{"formula": "copper(III) fluoride", "sg": "#12", "xc": "r2SCAN+rVV10", "m_h* (DOS) [m_e]": 15, "valence band effective density of states N_v at 300 K [cm^-3]": 1.5e+21, "valence-band separation E_v1 − E_v2 within the VBM spin channel [eV]": 0.01}
{"formula": "CaY4PtAu9", "sg": "I4mm", "xc": "r2SCAN", "shear modulus μ [GPa]": 34, "Young modulus [GPa]": 91}